formula	space group	functional	result
α-Ti2O3	-	PBEsol	unit cell volume (hexagonal axes) 305.2 Å³; number of formula units Z 6
chalcopyrite CuTlSe2	-	PBEsol	volume of the unit cell (Z = 4) 401.2 Å³; volume per atom 25.07 Å³
Pr5Fe2B6	R-3m	PBE	cell volume (hexagonal axes, Z = 3) 650.5 Å³
NaBi5Re2O16	P-1, No. 2	r2SCAN+rVV10	unit cell volume (Z = 1) 355.9 Å³
Sn2Si5	C2/m, No. 12	PET-MAD-S 1.6 (machine-learned potential)	unit cell volume 669.7 Å³; number of formula units Z 4
YbBr2	Pnnm, No. 58	MS-PBEl	volume of the unit cell 201.8 Å³; number of atoms in the cell 6
Rb2KTlI4	P2/m	LDA	unit-cell volume (Z = 1) 335.1 Å³
Mo4STe7	Cm	rev-vdW-DF2	cell volume V 587.8 Å³; number of formula units Z 2; volume per atom 24.49 Å³
Mn7SiO12	I4_1/acd, No. 142	r2SCAN+rVV10	conventional cell volume (160 atoms) 1654 Å³; volume per atom 10.34 Å³
Li4RaSb2	R-3m	PET-MAD-S 1.6 (machine-learned potential)	volume of the unit cell (hexagonal axes) 544.3 Å³; number of formula units Z 3; volume per atom 25.92 Å³
HfTiNbPd	Cmm2, No. 35	HSE06	unit cell volume (Z = 2) 141.5 Å³
Mn4BeB3	Pm, No. 6	r2SCAN	unit cell volume (Z = 1) 69.68 Å³
RbSr(CO3)F	P-6m2	r2SCAN	volume of the unit cell 116.2 Å³; number of formula units Z 1
NaBeN	Pnma	r2SCAN	volume of the unit cell 126.7 Å³; number of formula units Z 4; volume per atom 10.56 Å³
B1 CaS	-	PBE	volume of the unit cell 186.2 Å³; number of formula units Z 4
Heusler Ni2TaAl	-	vdW-DF3-opt2	conventional cell volume 210.4 Å³; number of formula units Z 4
La5Al12	C2/m, No. 12	r2SCAN	conventional cell volume 1704 Å³; number of atoms in the cell 68
NdZnPO	R-3m	HSE06	unit-cell volume (hexagonal axes, Z = 6) 428.2 Å³
ordered AlSb0.5P0.5	P-4m2, No. 115	LDA	volume of the unit cell 95.58 Å³; number of atoms in the cell 4; volume per atom 23.89 Å³
In2NAs	Pmm2	PBE	volume of the unit cell (Z = 3) 264.0 Å³
TiTaO3	C2, No. 5	r2SCAN+U	conventional cell volume 224.8 Å³; number of formula units Z 4
La3Si2	P4/mbm, No. 127	r2SCAN+D3	unit cell volume (Z = 2) 277.4 Å³
Pb6Te3Se2S	Pmm2, No. 25	HISS	volume of the unit cell 377.6 Å³; number of formula units Z 1
CuGaTi2O6	R3, No. 146	MACE-MPA-0 (machine-learned potential)	cell volume (hexagonal axes, Z = 3) 316.7 Å³